Within RPBE, the (10-10) surface plane of GdCu5 [P6/mmm] (remark: on the GdCu side of (10−10), O next to Gd, H to Cu and Gd) is found to have a DFT-RPBE energy of side-by-side H2O dissociation products of -2.34 eV.